Simulation summary

When AgZnAl (#44) is calculated with r2SCAN, the C11 is 100 GPa, the C12 is 88.8 GPa, the C13 is 61.9 GPa, the C22 is 115 GPa, the C23 is 77.5 GPa and the C33 is 215 GPa.

We ran r2SCAN on BaCu2In5 (#71) and found that its C11 is 88.9 GPa, its C12 is 38.6 GPa, its C13 is 29.7 GPa, its C22 is 118 GPa, its C23 is 33.3 GPa and its C33 is 88.9 GPa.